First-principles data

Crystal, Symmetry, Functional, Remark, Result
Na2MnH6, Fm-3m, PBEsol, -, unit cell volume 383.6 Å³; number of formula units Z 4; volume per atom 10.65 Å³
AlCs2ScTe4, #5, r2SCAN, -, conventional cell volume 701.3 Å³; number of atoms in the cell 16; volume per atom 43.83 Å³
Co5PdTe12, C2/m, r2SCAN+rVV10, -, volume of the unit cell (Z = 2) 843.8 Å³
PbCd2S2Se, P3m1, PBE, -, conventional cell volume 183.2 Å³; number of formula units Z 1
Au2IrO3, #12, r2SCAN, -, unit-cell volume 338.4 Å³; number of formula units Z 4; volume per atom 14.10 Å³
Au3La2Pd2, #12, MACE-MPA-0 (machine-learned potential), -, volume of the conventional unit cell 310.7 Å³; number of atoms in the cell 14; volume per atom 22.19 Å³
TaNbO5, Pm, MACE-MPA-0 (machine-learned potential), doubtful, unit cell volume (7 atoms) 100.4 Å³; volume per atom 14.34 Å³
sigma-dinickel diphosphate, #14, r2SCAN+U, -, conventional cell volume (Z = 2) 228.8 Å³
magnesium hafnate, #148, SevenNet-0 (machine-learned potential), -, "volume of the conventional unit cell (hexagonal axes, 30 atoms) 351.4 Å³; volume per atom 11.71 Å³"
As2Cs2Sn, #72, r2SCAN+rVV10, -, unit-cell volume (20 atoms) 785.2 Å³
Ag10AlCd, C2/m, r2SCAN, -, cell volume V (24 atoms) 415.9 Å³
InAlPBi, R3m, PBEsol, -, volume of the unit cell (hexagonal axes) 340.1 Å³; number of atoms in the cell 12
1T-niobium(IV) sulfide, -, r2SCAN+D3(BJ), -, cell volume V 57.85 Å³; number of atoms in the cell 3; volume per atom 19.28 Å³
ordered Ta0.75Nb0.25As0.5P0.5, #8, PET-MAD-S 1.6 (machine-learned potential), -, unit-cell volume (16 atoms) 265.1 Å³
L12 CrPd3, -, r2SCAN, -, unit cell volume (4 atoms) 58.96 Å³
Mg3Ta2NbPt6, Cmmm, r2SCAN+SOC, -, conventional cell volume 379.1 Å³; number of formula units Z 2
La3Tl, Pm-3m, r2SCAN, -, volume of the unit cell 130.9 Å³; number of formula units Z 1; volume per atom 32.72 Å³
Br5Cs2ITh, #107, PET-MAD-S 1.6 (machine-learned potential), -, volume of the unit cell (Z = 2) 743.2 Å³
AlIn4P4Sb, #44, r2SCAN, -, conventional cell volume 524.3 Å³; number of formula units Z 2
AsB3Ga3N5, #156, rev-vdW-DF2, -, cell volume V 121.8 Å³; number of atoms in the cell 12; volume per atom 10.15 Å³
FeNi3B2, Fmm2, PET-OMat-S (machine-learned potential), not the ground state, unit cell volume (24 atoms) 211.4 Å³
Ag2AlTe3, #9, r2SCAN+rVV10, -, cell volume V 727.9 Å³; number of formula units Z 4
Li7Rh, #194, r2SCAN, -, unit cell volume (Z = 2) 254.4 Å³
plumbous oxide, #186, rev-vdW-DF2, -, unit cell volume 86.44 Å³; number of atoms in the cell 4; volume per atom 21.61 Å³
AsIn6NP4, #156, SevenNet-l3i5 (machine-learned potential), -, volume of the conventional unit cell (12 atoms) 299.9 Å³; volume per atom 24.99 Å³
RbAgBeBr4, P21/m, r2SCAN+rVV10, -, unit cell volume 391.9 Å³; number of atoms in the cell 14; volume per atom 27.99 Å³
SrAuSb, P63/mmc, r2SCAN+rVV10, -, conventional cell volume (6 atoms) 166.1 Å³
copper(II) titanate, #2, MACE-MPA-0 (machine-learned potential), -, unit cell volume (Z = 2) 111.7 Å³; volume per atom 11.17 Å³
Ag5AlCl8, #119, r2SCAN+rVV10, -, volume of the conventional unit cell (Z = 2) 775.0 Å³; volume per atom 27.68 Å³
NbRe3, Cmmm, r2SCAN, -, unit cell volume 123.6 Å³; number of formula units Z 2
C2CaNa2O6, #1, r2SCAN, -, volume of the unit cell (11 atoms) 131.8 Å³
TiGe, F-43m, SevenNet-0 (machine-learned potential), -, cell volume V (8 atoms) 198.4 Å³